r2SCAN+rVV10 run on AlBi2Se2BrCl4 (P-1) finished: layer exfoliation energy = 29.6 meV/Å^2, energy per atom required to isolate a layer from the bulk = 79 meV/atom, ionisation energy of the monolayer = 7.71 eV
HSE06 run on NpInPbCl6 (P-31c) finished: theoretical E_g^dir = 3.44 eV
PBEsol+DMFT at 600 K with a fixed double counting run on Ga4Co2Mn (R-3m), double counting: fixed, bands: pbesol, kelvin: 600 finished: DMFT magnetic-ion character of the band-edge states (lesser of the two edge values, 0 if there is no gap or a broad band defines it) = 0.00 %
r2SCAN+rVV10 run on Pb3AgSe3Br (Pm-3m) finished: K_0 = 51 GPa
r2SCAN+rVV10 run on Tl2Na2Se3 (C2/m) finished: electron density-of-states effective mass = 1.2 m0, conduction band effective density of states N_c at room temperature = 3.5e+19 cm⁻³, gap to the next-higher conduction band = 1.39 eV, valence-band hole effective mass = 0.60 m0, hole density-of-states effective mass = 2.3 m0, effective valence band density of states (300 K) = 8.7e+19 cm⁻³
HSE06 run on NH6FeAs2O8 (P-1) finished: maximum magnitude of the atomic-sphere moment μ(Fe) = 4.07 μB
r2SCAN+SOC run on PdSr2O3 (Immm) (remark: The undoped crystal's own electrons and holes change the coefficient by 10 μV/K or more up to 10¹⁹ per cm³ at 600 K and up to 10²⁰ at 900 K, and the second set's often at heavier doping and lower temperature too. Those values, of which some even have their sign reversed, hang on the gap, and on giving electrons and holes the same relaxation time. r2SCAN usually makes a gap too narrow. HSE06 gives these bands a gap of 2.03 eV) finished: relaxation-time-normalized electrical conductivity of the undoped crystal parallel to the c axis at room temperature = 6.9e-06 ×10¹⁸ per Ω m s, relaxation-time-normalized electrical conductivity of the undoped crystal parallel to the c axis at 600 K = 0.0023 ×10¹⁸ per Ω m s, relaxation-time-normalized electrical conductivity of the undoped crystal parallel to the c axis at 900 K = 0.017 ×10¹⁸ per Ω m s
r²SCAN run on Al3Ni5 (Cmmm) finished: a-axis plasma energy = 4.6 eV, ω_p (E ∥ b) = 3.4 eV, ħω_p,c = 4.3 eV